With r²SCAN, we obtain for ScIrPdIn (F-43m) a λ_dip (reflectance) of 410 nm and a reflectance at the local minimum of the reflection spectrum of 39 %.
Calculations on CaRhSn2 (Cmcm) with r²SCAN yield a total magnetic moment per atom of 0.0 μB per atom.
With HSE06 + spin-orbit coupling, we obtain for holes in Ge5SeS4 (C2/m) a S (300 K, doping 1e+18 cm⁻³) of 220 μV/K, a S (300 K, doping 1e+19 cm⁻³) of 94 μV/K and a S (300 K, doping 1e+20 cm⁻³) of 35 μV/K.
Calculations on scandium(III) sulfide (P-1) with r²SCAN yield a valence-band separation E_v1 − E_v2 of 0.00 eV.
Calculations on a vacant Ga site in Ba2GaNbO6 (Fm-3m) (at the chemical potential limit most favorable to the defect) with r2SCAN with HSE06 band edges (remark: further charges may be stable) yield an E_form (E_F at midgap) of 0.91 eV.
Calculations on GdBi2O4Cl (P4/mmm) with r²SCAN yield an avg. on-site spring constant k of Gd of 194 N/m, an avg. on-site spring constant k of Bi of 214 N/m, an avg. on-site spring constant k of O of 153 N/m and an avg. on-site spring constant k of Cl of 29 N/m.
Calculations on Rh3BiTe (Pmc21) with r²SCAN yield a Fermi-level density of states g(E_F) in the presence of SOC of 0.63 per eV per atom.
With r2SCAN+rVV10, we obtain for MgIn3Bi (P-1) a mean net atomic charge of Mg from Bader analysis of 1.42 e, a mean net atomic charge of In from Bader analysis of -0.25 e and a mean net atomic charge of Bi from Bader analysis of -0.67 e.
With r2SCAN+rVV10, we obtain for C14H12Fe2N2O6 (P21/c) an enthalpy of formation of -0.3 eV/atom.
With r²SCAN, we obtain for Ti3Ni4Bi2Sb2 (I-42m) an avg. on-site spring constant k of Ti of 153 N/m, an avg. on-site spring constant k of Ni of 159 N/m, an avg. on-site spring constant k of Bi of 165 N/m and an avg. on-site spring constant k of Sb of 190 N/m.
With r²SCAN, we obtain for the (001) face of TiMnPd6 (P4/mmm) (MnPd termination above 2 Pd) an electron work function of 4.7 eV.
Calculations on LaRh2As2 (C2/m) with r²SCAN yield a single-crystal elastic constant C11 of 243 GPa, a single-crystal elastic constant C12 of 93.9 GPa, a single-crystal elastic constant C13 of 79.6 GPa, a single-crystal elastic constant C22 of 157 GPa, a single-crystal elastic constant C23 of 47.7 GPa and a single-crystal elastic constant C33 of 121 GPa.
Calculations on HfTiV4 (F-43m) with GGA-PBEsol yield a lowest optical-branch frequency at the BZ center (negative for an imaginary mode) of -82.82 cm⁻¹.
Calculations on Sr2CaSnN (P4/mmm) with r2SCAN+rVV10 yield a single-crystal elastic constant C11 of 90.6 GPa, a single-crystal elastic constant C12 of 20.2 GPa, a single-crystal elastic constant C13 of 35.1 GPa, a single-crystal elastic constant C33 of 97.7 GPa, a single-crystal elastic constant C44 of 43.2 GPa and a single-crystal elastic constant C66 of 30.1 GPa.
With r²SCAN, we obtain for Zr2Pd3Zn2 (C2/m) an absorption cross section per unit volume of a small sphere in water from 400 to 700 nm of 17 μm²/μm³ and an absorption cross section per unit volume of a small sphere in water from 700 to 1350 nm of 5.5 μm²/μm³.
Calculations on Ti3SeCl7 (P3) with r2SCAN+U+rVV10 yield a hydrostatic pressure coefficient of the energy gap of -49.7 meV/GPa, a calculated hydrostatic deformation potential of the gap (dE_g/dlnV) of 0.89 eV, a calculated V(∂E_g^dir/∂V) of 0.59 eV, a volume dependence of the magnetic moment, ∂ln m/∂ln V of 0.01 and a modulus of hydrostatic compression of 17.8 GPa.